DFT results

Crystal & Symmetry & Method & Result \\
\hline
Bi₂Ir & P2₁/c & DFT (LDA) & unit cell volume 291.2 Å³; number of formula units Z 4 \\
trichlorine nitride (NCl₃) & Cmc2₁ & r2SCAN+D4 & unit cell volume 386.6 Å³; number of formula units Z 4; volume per atom 24.16 Å³ \\